DFT results

| Formula | Space group | Functional | Result |
|---|---|---|---|
| MgMnVO4 | C222_1 | r2SCAN+U | electrons per atom (filled shells, Mn 3d) 5.2; band centre from the valence band top (filled shells, Mn 3d) -2.61 eV; electrons per atom (filled shells, V 3d) 2.9; band centre from the valence band top (filled shells, V 3d) -3.49 eV; electrons per atom (filled shells, O 2p) 5.2; band centre from the valence band top (filled shells, O 2p) -3.82 eV |
| ordered CaZr0.5Ti0.5As2 | P2/m | r2SCAN | electrons per atom (filled shells, Zr 4d) 2.8; electrons per atom (filled shells, Ti 3d) 2.7; band centre from the Fermi level (filled shells, Ti 3d) -2.40 eV; electrons per atom (filled shells, As 4s) 1.7; band centre from the Fermi level (filled shells, As 4s) -10.59 eV; electrons per atom (filled shells, As 4p) 4.2 |
| InGa8 | I4/mmm | r2SCAN | electrons per atom (filled shells, Ga 4p) 1.8; band centre from the Fermi level (filled shells, Ga 4p) -4.30 eV |
| La3Zn2 | P4/mmm | r2SCAN | electrons per atom (filled shells, La 5d) 2.5; band centre from the Fermi level (filled shells, La 5d) -1.30 eV; electrons per atom (filled shells, La 4f) 0.1; band centre from the Fermi level (filled shells, La 4f) -0.78 eV; electrons per atom (filled shells, Zn 3d) 9.9; band centre from the Fermi level (filled shells, Zn 3d) -7.17 eV |
| Sn2NbCl8 | C2/m | r2SCAN+rVV10 | electrons per atom (filled shells, Sn 5s) 1.9; band centre from the valence band top (filled shells, Sn 5s) -5.74 eV; electrons per atom (filled shells, Sn 5p) 1.3; electrons per atom (filled shells, Nb 4d) 3.5; electrons per atom (filled shells, Cl 3p) 5.4; band centre from the valence band top (filled shells, Cl 3p) -3.83 eV |
| SrMg6In2 | P4/mmm | r2SCAN | electrons per atom (filled shells, In 5s) 1.5; band centre from the Fermi level (filled shells, In 5s) -5.59 eV; electrons per atom (filled shells, In 5p) 3.4; band centre from the Fermi level (filled shells, In 5p) -1.88 eV |
| Ba2Mg3H10 | C2/m | r2SCAN | electrons per atom (filled shells, Ba 5p) 6.0; band centre from the valence band top (filled shells, Ba 5p) -11.70 eV; electrons per atom (filled shells, H 1s) 1.7; band centre from the valence band top (filled shells, H 1s) -1.90 eV |
| Sn3GeO5 | P2_1 | r2SCAN | electrons per atom (filled shells, Sn 5s) 1.6; band centre from the valence band top (filled shells, Sn 5s) -4.77 eV; electrons per atom (filled shells, Sn 5p) 1.2; band centre from the valence band top (filled shells, Sn 5p) -3.86 eV; electrons per atom (filled shells, Ge 4s) 0.6; band centre from the valence band top (filled shells, Ge 4s) -9.01 eV |